HSE predicts that monoclinic MgZn4SeTe4 (Cm) has a calculated Eg of 1.7 eV. r2SCAN shifted to the HSE06 gap predicts that triclinic KGaSn2F8 (P-1) has an energy at which direct absorption first reaches 1 per micrometre of 5.11 eV, a calculated absorption edge offset above Eg of 0.29 eV, an energy at which direct absorption first reaches 10 per micrometre of 5.65 eV, an α at 589 nm (direct transitions only) of 0.00 per μm and an ideal solar conversion efficiency of a 0.5 micron thick PV cell without phonon-assisted absorption of 0.0 %. r2SCAN+rVV10 gives SrSnSe3 (Pnma) (at 300 K) a cubic anharmonic force as a percentage of the harmonic force at classical thermal displacements of 20, a 100 × τ_4ph⁻¹/τ_total⁻¹ for heat-carrying modes of 7 and a percentage of lattice thermal conductivity from wave-like tunnelling of 12. r²SCAN predicts that Y3MnCo8 (R3m) has a normalized volume derivative of the magnetic moment, (V/M)(dM/dV) of 0.83 and a bulk modulus under hydrostatic loading of 119 GPa. r2SCAN + spin-orbit coupling gives cubic PrBi (Fm-3m) (remark: The undoped crystal's own electrons and holes change the coefficient by 10 μV/K or more up to 10²⁰ per cm³ at 300 K, up to 10²¹ at 600 K and up to 10²¹ at 900 K, and the second set's often at heavier doping and lower temperature too. Those values, of which some even have their sign reversed, hang on the overlap, and on giving electrons and holes the same relaxation time. r2SCAN can close a real gap. In the DFT code and without spin-orbit coupling, HSE06 gives these bands no gap) a Seebeck coefficient at zero doping and T = 300 K of -13 uV/K, a Seebeck coefficient at zero doping and T = 600 K of -23 uV/K and a Seebeck coefficient at zero doping and T = 900 K of -27 uV/K. r²SCAN gives monoclinic Tl3Mn2PaS6 (C2/m) a maximum spin moment within an atomic sphere of 4.34 Bohr magnetons. r2SCAN+rVV10 predicts that rhombohedral HgNb2S4 (R-3m) (remark: the magnetic order is undecided) has a magnetic moment of 0.0 μB per atom. r2SCAN and HSE06 gives GdInO3 (Pnma) a wavenumber ν̃ of the most intense IR line of 364 cm-1, a maximum IR mode intensity of 617 km/mol, a total integrated IR intensity of 3888 km/mol and a highest LO frequency of the IR-active modes of 648 cm-1. r2SCAN+rVV10 predicts that monoclinic C15H13BrN2O (P21) has an E(VB) − E(VB−1) of 0.00 eV. r²SCAN predicts that LaCu4GeP2 (P4/nmm) has a Cu NQCC (absolute value) of 5.29 MHz, a highest nuclear quadrupole resonance frequency of copper of 2.72 MHz, a phosphorus electric field gradient (Vzz) of 8.56 ×10²¹ V/m² and a P quadrupolar asymmetry parameter ηQ of 0.17. r2SCAN+rVV10 gives R-3 magnesium titanate (0001) on a Pnma germanium monosulfide (100) substrate a work of separation per unit area of 0.762 J/m^2, a shortest interatomic distance across the interface of 1.87 angstrom and an interfacial dipole shift of -1.07 eV. r²SCAN gives hexagonal ZrO2 (P-62m) a calculated density of 6.83 g/cm^3 and a cohesive energy (E_coh) of 7.41 eV atom⁻¹. Measurements on ZrO2 (monoclinic, P21/c) find a cohesive energy of 7.63 eV per atom (atomization enthalpy at 298 K, thermochemical cycle). Measurements on ZrO2 (phase not stated) find a density of 5.73 g/cm³ (298 K).